compound, symmetry, functional, result
AlSiCN, P3m1, vdW-DF3-opt1, volume of the conventional unit cell 41.97 Å³; number of atoms in the cell 4
delafossite LaCuO2, R-3m, r²SCAN, volume of the conventional unit cell (hexagonal axes) 217.0 Å³; number of atoms in the cell 12
orthorhombic ScIr₂AgB₂, Cmmm, r²SCAN+D3(BJ)-ATM, volume of the conventional unit cell 163.2 Å³; number of formula units Z 2; volume per atom 13.60 Å³
rhombohedral Cu₂ZrCl₆, R3̄, r²SCAN+D3(BJ), "volume of the conventional unit cell (hexagonal axes, 27 atoms) 614.2 Å³; volume per atom 22.75 Å³"
MgSiO3, C2/m, GGA-PBE, volume of the conventional unit cell (20 atoms) 207.6 Å³
orthorhombic ZrHfMo₂Si₄, Pmm2, GGA-PBEsol, volume of the conventional unit cell 128.6 Å³; number of formula units Z 1
trigonal Ga₂Al₄P₅As, P3m1, r²SCAN, volume of the conventional unit cell 250.1 Å³; number of atoms in the cell 12; volume per atom 20.84 Å³
rhombohedral MgSn₃Si₂Te₈, R3̄m, r²SCAN+rVV10, "volume of the conventional unit cell (hexagonal axes, 42 atoms) 1345 Å³; volume per atom 32.03 Å³"
tetragonal Cd₂ZrHfO₆, P4/mmm, GGA-PBEsol, volume of the conventional unit cell (10 atoms) 135.2 Å³
rhombohedral niobium gallium carbide, R3̄m, HSE, volume of the conventional unit cell (hexagonal axes) 173.6 Å³; number of atoms in the cell 12; volume per atom 14.46 Å³
trigonal Ti₄CP₂N, P3̄m1, r²SCAN, volume of the conventional unit cell (Z = 1) 98.94 Å³
orthorhombic Sr₄Zr₃O₁₀, Pbca, HSE, volume of the conventional unit cell 981.2 Å³; number of atoms in the cell 68
Ga2CrO5, C2/m, r²SCAN+U+rVV10, volume of the conventional unit cell (160 atoms) 1600 Å³
tetragonal BeCdSi₂P₄, I4̄2m, GGA-PBE, volume of the conventional unit cell (16 atoms) 304.0 Å³; volume per atom 19.00 Å³
Sr10O(PO4)6, P3, HSE, volume of the conventional unit cell (41 atoms) 604.8 Å³
Ba4In4AsP3, Pm, GGA-PBEsol, volume of the conventional unit cell 354.9 Å³; number of atoms in the cell 12